Calculated properties

Compound & Space group & Method & Remark & Result \\
\hline
NiLaO3 & Imma & r²SCAN & - & volume of the conventional unit cell 222.2 Å³; number of atoms in the cell 20 \\
ordered Ba0.5Ca0.5TiO3 & I4mm & GGA-PBE & - & unit-cell volume (20 atoms) 266.3 Å³ \\
LaGeSi & I41md & r²SCAN & - & unit cell volume 275.9 Å³; number of atoms in the cell 12 \\
cubic BAs & F-43m & GFN1-xTB (tight binding) & - & volume of the conventional unit cell 104.5 Å³; number of atoms in the cell 8 \\
IrPSe & Pmn21 & r²SCAN & - & conventional cell volume (6 atoms) 102.6 Å³ \\
Sn6CuAu5 & P-3m1 & GGA-PBEsol & - & unit cell volume 261.4 Å³; number of atoms in the cell 12 \\
ScCuSn & F-43m & LDA & - & unit-cell volume (Z = 4) 223.6 Å³ \\
ZrAlO2N & R3m & r²SCAN & - & unit-cell volume (hexagonal axes) 167.2 Å³; number of atoms in the cell 15 \\
Al2Cu3AgNi & Cm & r²SCAN & - & cell volume V 179.4 Å³; number of formula units Z 2 \\
Pd6Te & R-3m & PET-OMat-S (machine-learned potential) & - & cell volume (hexagonal axes) 342.1 Å³; number of atoms in the cell 21 \\
antiperovskite La3InN & Pm-3m & TPSS & - & unit cell volume (Z = 1) 133.8 Å³ \\
A15 AuZr3 & - & PET-MAD (a learned potential that was trained on r²SCAN), at its own relaxed structure and not DFT's & - & conventional cell volume 167.8 Å³; number of atoms in the cell 8; volume per atom 20.97 Å³ \\
ordered YSc0.5In0.5N2 & Cmmm & GGA-PBEsol & - & unit cell volume (16 atoms) 210.8 Å³; volume per atom 13.18 Å³ \\
Cd6Te4SSe & Cm & Stillinger-Weber (force field) & - & cell volume V 749.2 Å³; number of atoms in the cell 24; volume per atom 31.22 Å³ \\
In2Ge3Sb2 & Pc & HSE06+D3 & - & unit cell volume 1590 Å³; number of atoms in the cell 56 \\
ordered LiW2O4I1.5Br3.5 & P-1 & r²SCAN+rVV10 & - & cell volume (48 atoms) 1107 Å³; volume per atom 23.06 Å³ \\
GeTiO4 & Pmn21 & rigid-ion Morse (force field) & - & cell volume V 119.1 Å³; number of atoms in the cell 12 \\
HfIrZn11 & C2/m & r²SCAN & - & conventional cell volume (Z = 2) 379.9 Å³ \\
SiTe (silicon monotelluride) & Cmc21 & r²SCAN+D3(BJ) & - & unit-cell volume (8 atoms) 229.2 Å³ \\
Al3CuLiNiZr3 & P-62c & GGA-PBEsol & - & cell volume 292.6 Å³; number of atoms in the cell 18; volume per atom 16.25 Å³ \\
C12Cl8AuN5O3 & C2 & SevenNet-l3i5+D3(BJ) (machine-learned potential) & - & conventional cell volume 1082 Å³; number of formula units Z 2 \\
Ti3SeO5 & P31m & GFN1-xTB (tight binding) & doubtful: it relaxed to a cell whose proportions differ from the given one's by over 8% & volume of the conventional unit cell (9 atoms) 112.0 Å³; volume per atom 12.44 Å³ \\
ZrSe & P4/nmm & PET-OMAD-S (machine-learned potential) & - & volume of the unit cell 78.80 Å³; number of formula units Z 2 \\
Zr7AuMg16O32 & P-1 & r²SCAN & - & volume of the unit cell (112 atoms) 1443 Å³ \\
Heusler MnCo2Si & - & GGA-PBEsol & - & cell volume V 171.7 Å³; number of atoms in the cell 16; volume per atom 10.73 Å³ \\
OsMoNb6 & Pmmm & r²SCAN & - & unit cell volume 136.6 Å³; number of formula units Z 1 \\
Cu2ZnSnS4 & C2 & HSE & - & cell volume (16 atoms) 323.1 Å³; volume per atom 20.20 Å³ \\
FeZnTe2 & P-3m1 & PET-OMat-S (machine-learned potential) & - & cell volume 80.77 Å³; number of formula units Z 1 \\
Mg3SnPb2As3Sb3 & Cm & r²SCAN & - & volume of the unit cell 763.9 Å³; number of formula units Z 2 \\
PtNiO4 & P2/m & vdW-DF-C09 & - & cell volume V (6 atoms) 62.16 Å³; volume per atom 10.36 Å³ \\
AgCaSi3 & I4mm & r²SCAN & - & unit cell volume (Z = 2) 187.0 Å³; volume per atom 18.70 Å³ \\
vacancy-ordered double perovskite rubidium hexaiodoplatinate & - & rev-vdW-DF2 & - & unit-cell volume 1400 Å³; number of formula units Z 4; volume per atom 38.88 Å³ \\